r2SCAN+rVV10 run on Mg3HgTe4 (Pm) finished: volume of the unit cell = 270.0 Å³, number of formula units Z = 1
DFT-PBEsol run on AgCaInSe3 (Cm) finished: volume of the conventional unit cell = 354.9 Å³, number of atoms in the cell = 12
DFT-r2SCAN run on LaMgP2Pd5 (P4/mmm) finished: cell volume V = 148.0 Å³, number of formula units Z = 1
optB88-vdW run on AgAl2Cu2Ir (Fmm2) finished: volume of the unit cell (Z = 4) = 374.0 Å³, volume per atom = 15.58 Å³
PET-OMat-S+D3(BJ) (machine-learned potential) run on C10H10Cl2CdN6O2 (P-1) finished: conventional cell volume (Z = 1) = 332.5 Å³, volume per atom = 10.72 Å³
DFT-r2SCAN run on In5Sc4Ti (P4/mmm) finished: unit cell volume (Z = 1) = 215.6 Å³
r2SCAN+D4 run on CuI6Li5 (P31m) finished: cell volume = 379.2 Å³, number of atoms in the cell = 12
DFT-PBEsol run on Tl2PtBr4 (P4/mmm) finished: volume of the conventional unit cell (Z = 1) = 230.5 Å³